DFT results

| Crystal | Symmetry | Theory | Remark | Result |
|---|---|---|---|---|
| Ge4ScZr | Amm2 | DFT (r2SCAN) | - | elastic constant C44 74.3 GPa; elastic constant C55 83.1 GPa; elastic constant C66 97.8 GPa |
| Ge5Pt6 | P21/m | DFT (r2SCAN) | - | elastic constant C46 0.5 GPa |
| CsMo2Na3O20U4 | P-1 | DFT (r2SCAN) | - | elastic constant C24 0.5 GPa; elastic constant C25 2.6 GPa; elastic constant C26 16.8 GPa; elastic constant C34 -5.1 GPa; elastic constant C35 7.3 GPa; elastic constant C36 13.5 GPa |
| ScIn2CrO6 | R3 | r2SCAN+U and HSE06 | - | elastic constant C11 326 GPa; elastic constant C12 160 GPa; elastic constant C13 127 GPa; elastic constant C33 248 GPa; elastic constant C44 89.8 GPa; elastic constant C14 3.2 GPa |
| BiS2Y3 | P-3m1 | DFT (r2SCAN) | - | elastic constant C11 135 GPa; elastic constant C12 46.2 GPa; elastic constant C13 61.0 GPa; elastic constant C33 128 GPa; elastic constant C44 65.7 GPa; elastic constant C14 24.9 GPa |
| HgCd7Te8 | F-43m | r2SCAN+rVV10 and r2SCAN | - | elastic constant C11 53.4 GPa; elastic constant C12 37.7 GPa; elastic constant C44 19.4 GPa |
| CeCo4B4-type B4Rh4Y | - | DFT (r2SCAN) | - | elastic constant C11 436 GPa; elastic constant C12 145 GPa; elastic constant C13 152 GPa; elastic constant C33 420 GPa; elastic constant C44 73.8 GPa; elastic constant C66 98.5 GPa |
| InRh2Zn | P4/mmm | DFT (r2SCAN) | - | elastic constant C11 303 GPa; elastic constant C12 94.8 GPa; elastic constant C13 145 GPa; elastic constant C33 257 GPa; elastic constant C44 106 GPa; elastic constant C66 55.9 GPa |
| Ca4Al3Ge | Pmm2 | DFT (r2SCAN) | - | elastic constant C11 79.3 GPa; elastic constant C12 26.5 GPa; elastic constant C13 24.9 GPa; elastic constant C22 43.1 GPa; elastic constant C23 31.3 GPa; elastic constant C33 75.0 GPa |
| Ga2Pd9Y | P4/mmm | DFT (r2SCAN) | - | elastic constant C11 192 GPa; elastic constant C12 138 GPa; elastic constant C13 146 GPa; elastic constant C33 195 GPa; elastic constant C44 75.7 GPa; elastic constant C66 61.1 GPa |
| BiHfTi3 | C2/m | DFT (r2SCAN) | - | elastic constant C11 165 GPa; elastic constant C12 67.8 GPa; elastic constant C13 64.0 GPa; elastic constant C22 136 GPa; elastic constant C23 90.8 GPa; elastic constant C33 135 GPa |
| ZnH4C4O4 | C2 | DFT (r2SCAN) | - | elastic constant C44 12.2 GPa; elastic constant C55 20.4 GPa; elastic constant C66 21.6 GPa; elastic constant C15 22.3 GPa; elastic constant C25 2.9 GPa; elastic constant C35 16.0 GPa |
| Ba3Bi2O6 | P-1 | DFT (r2SCAN) | - | elastic constant C44 27.7 GPa; elastic constant C55 23.0 GPa; elastic constant C66 22.1 GPa; elastic constant C14 8.2 GPa; elastic constant C15 2.7 GPa; elastic constant C16 4.5 GPa |
| Ga5InMg7 | Imm2 | DFT (r2SCAN) | - | elastic constant C44 19.2 GPa; elastic constant C55 14.7 GPa; elastic constant C66 13.1 GPa |
| C5H10N2O | Cc | r2SCAN+rVV10 | - | elastic constant C44 7.7 GPa; elastic constant C55 5.9 GPa; elastic constant C66 3.6 GPa; elastic constant C15 5.1 GPa; elastic constant C25 -1.0 GPa; elastic constant C35 1.2 GPa |
| Mg(HSeO3)2·4H2O | C2/c | r2SCAN+rVV10 | - | elastic constant C44 5.6 GPa; elastic constant C55 17.4 GPa; elastic constant C66 8.3 GPa; elastic constant C15 -3.3 GPa; elastic constant C25 4.5 GPa; elastic constant C35 -6.1 GPa |
| La4P3Te | P63/mmc | r2SCAN+rVV10 | - | elastic constant C11 120 GPa; elastic constant C12 46.2 GPa; elastic constant C13 52.4 GPa; elastic constant C33 117 GPa; elastic constant C44 54.0 GPa |
| shannonite (CO4Pb2) | - | DFT (r2SCAN) | - | elastic constant C11 72.7 GPa; elastic constant C12 7.9 GPa; elastic constant C13 29.8 GPa; elastic constant C22 18.3 GPa; elastic constant C23 8.6 GPa; elastic constant C33 69.3 GPa |
| NdOPZn | R-3m | DFT (r2SCAN) | - | elastic constant C11 194 GPa; elastic constant C12 74.6 GPa; elastic constant C13 55.5 GPa; elastic constant C33 182 GPa; elastic constant C44 50.1 GPa; elastic constant C14 -0.6 GPa |
| Ba3InO9Rh2 | P63/mmc | DFT (r2SCAN) | elastically unstable | elastic constant C11 208 GPa; elastic constant C12 78.7 GPa; elastic constant C13 82.7 GPa; elastic constant C33 245 GPa; elastic constant C44 -0.7 GPa |
| Co2FeF8 | Fmm2 | r2SCAN+U | - | elastic constant C44 16.4 GPa; elastic constant C55 54.5 GPa; elastic constant C66 35.4 GPa |
| Bi7Ir3O18 | Cm | DFT (r2SCAN) | - | elastic constant C46 5.1 GPa |
| MnRh4Ir | Cmmm | DFT (r2SCAN) | - | elastic constant C44 177 GPa; elastic constant C55 186 GPa; elastic constant C66 178 GPa |
| Al5Zn | Cmmm | DFT (r2SCAN) | - | elastic constant C44 47.0 GPa; elastic constant C55 43.3 GPa; elastic constant C66 46.5 GPa |
| TiMnFe2Ir2Al2 | C2 | DFT (r2SCAN) | - | elastic constant C44 130 GPa; elastic constant C55 126 GPa; elastic constant C66 139 GPa; elastic constant C15 3.9 GPa; elastic constant C25 0.4 GPa; elastic constant C35 5.4 GPa |
| CNbTa | Pnma | DFT (r2SCAN) | - | elastic constant C11 465 GPa; elastic constant C12 141 GPa; elastic constant C13 161 GPa; elastic constant C22 490 GPa; elastic constant C23 134 GPa; elastic constant C33 469 GPa |
| CuHf3Si3 | C2/m | DFT (r2SCAN) | - | elastic constant C44 140 GPa; elastic constant C55 91.9 GPa; elastic constant C66 110 GPa; elastic constant C15 -1.2 GPa; elastic constant C25 0.7 GPa; elastic constant C35 2.3 GPa |
| Au2CuPd9 | P4/mmm | DFT (r2SCAN) | - | elastic constant C11 210 GPa; elastic constant C12 155 GPa; elastic constant C13 158 GPa; elastic constant C33 211 GPa; elastic constant C44 73.7 GPa; elastic constant C66 72.4 GPa |
| Mo4Rh5V | Pmmm | DFT (r2SCAN) | - | elastic constant C44 165 GPa; elastic constant C55 61.0 GPa; elastic constant C66 179 GPa |
| B4MnY | Pbam | DFT (r2SCAN) | - | elastic constant C11 507 GPa; elastic constant C12 63.7 GPa; elastic constant C13 70.4 GPa; elastic constant C22 499 GPa; elastic constant C23 67.3 GPa; elastic constant C33 342 GPa |
| Sr2Pd2Zn3 | C2/m | DFT (r2SCAN) | - | elastic constant C44 44.0 GPa; elastic constant C55 25.3 GPa; elastic constant C66 22.5 GPa; elastic constant C15 -4.5 GPa; elastic constant C25 6.9 GPa; elastic constant C35 9.1 GPa |
| FNaO4PY | C2/m | DFT (r2SCAN) | - | elastic constant C46 -16.9 GPa |